Q: What does PBEsol give for Ca2Co2CuO5 (Amm2)?
A: The magnetization M is 0.3 μ_B/atom.

Task: estimate the r2SCAN result for Li6CuO4 (P4_2/nmc).
Answer: magnetization M 0.1 μ_B/atom

Q: What does PBEsol give for Ti3Cu4 (I4/mmm) (+1% uniaxial strain along [001])?
A: The magnetization M is 0.0 μ_B/atom.

Task: estimate the HSE06 result for MnFe2PdCo2 (P4mm).
Answer: magnetization M 2.4 μ_B/atom

Q: What does LDA give for YCo3B2 (P6/mmm)?
A: The magnetization M is 0.0 μ_B/atom.

Q: What does r2SCAN give for Cu4Al7 (I4/mmm)?
A: The magnetization M is 0.0 μ_B/atom.

Task: estimate the r²SCAN+U result for K9NaNi5O10 (I4).
Answer: magnetization M 0.0 μ_B/atom

Q: What does r2SCAN give for RaAm(PO4)2 (C2/c)?
A: The magnetization M is 0.4 μ_B/atom.

Q: What does PBEsol give for Sr5Mn5O13 (P4/m) (remark: not the ground state)?
A: The magnetization M is 0.8 μ_B/atom.

Task: estimate the HSE06 result for La2ZnPdO6 (P21/c).
Answer: magnetization M 0.0 μ_B/atom

Q: What does HSE06 give for InSiAsO6 (P2/m)?
A: The magnetization M is 0.0 μ_B/atom.

Task: estimate the r²SCAN+U+rVV10 result for KLiFe2Br8 (P-3).
Answer: magnetization M 0.0 μ_B/atom